Computed values

Within r²SCAN, GaO6TaTi (space group P42nm, no. 102) is found to have a powder d_eff of 3.01 pm/V, a largest nonlinear optical coefficient d with fundamental and second harmonic polarised in the same direction of 3.68 pm/V and a Miller's rule coefficient Δ of 0.034 pm/V.
Within r²SCAN, B5Be6CsNa2O15 (space group C2, no. 5) is found to have a powder d_eff of 0.39 pm/V, a largest nonlinear optical coefficient d with fundamental and second harmonic polarised in the same direction of 0.63 pm/V and a Miller's rule coefficient Δ of 0.139 pm/V.
Within r²SCAN, AuBiSSe (space group R3m, no. 160) is found to have a powder d_eff of 9.11 pm/V, a largest nonlinear optical coefficient d with fundamental and second harmonic polarised in the same direction of 13.2 pm/V and a Miller's rule coefficient Δ of 0.015 pm/V.
BaBi2S6Sn (space group R3, no. 146) was studied in r²SCAN, where its powder d_eff equals 61.1 pm/V, its largest nonlinear optical coefficient d with fundamental and second harmonic polarised in the same direction equals 81.3 pm/V and its Miller's rule coefficient Δ equals 0.102 pm/V.
Within r²SCAN, Cu2RbSe4Ta (space group Ama2, no. 40) is found to have a powder d_eff of 8.16 pm/V, a largest nonlinear optical coefficient d with fundamental and second harmonic polarised in the same direction of 11.5 pm/V and a Miller's rule coefficient Δ of 0.093 pm/V.
Al2SeTe3Zn (space group P1, no. 1) was studied in r²SCAN, where its powder d_eff equals 28.3 pm/V, its largest nonlinear optical coefficient d with fundamental and second harmonic polarised in the same direction equals 44.0 pm/V and its Miller's rule coefficient Δ equals 0.131 pm/V.